First-principles data

At the r2SCAN+rVV10 shifted to the HSE06 gap level, Rb4US5 (I4/m, No. 87) shows a refractive index extrapolated to infinite wavelength of 2.00, an electronic dielectric constant of 4.01, a n at 589 nm of 2.31, a static electronic birefringence of 0.063, a birefringence Δn at 589 nm of 0.333 and a photon energy at which the direct absorption coefficient reaches 1 μm⁻¹ of 2.32 eV.
At the r2SCAN shifted to the HSE06 gap level, Ag2Cd(CO3)2 (R-3) shows a refractive index extrapolated to infinite wavelength of 1.82, an electronic dielectric constant of 3.32, a n at 589 nm of 1.85, a static electronic birefringence of 0.188, a birefringence Δn at 589 nm of 0.203 and a V-number of 39.
Measurements on KNaMnSi4O10 (P-1) find a refractive index of 1.557 (at 589 nm, greatest principal value). At the r2SCAN+U shifted to the HSE06 gap level, manaksite (KNaMnSi4O10) shows a refractive index extrapolated to infinite wavelength of 1.55, an electronic dielectric constant of 2.39, a n at 589 nm of 1.56, a static electronic birefringence of 0.008, a birefringence Δn at 589 nm of 0.008 and a V-number of 65.
At the r2SCAN+rVV10 shifted to the HSE06 gap level, SnH2I2 (C2/m) shows a refractive index extrapolated to infinite wavelength of 2.19, an electronic dielectric constant of 4.78, a n at 589 nm of 2.37, a static electronic birefringence of 0.223, a birefringence Δn at 589 nm of 0.303 and a photon energy at which the direct absorption coefficient reaches 1 μm⁻¹ of 2.69 eV.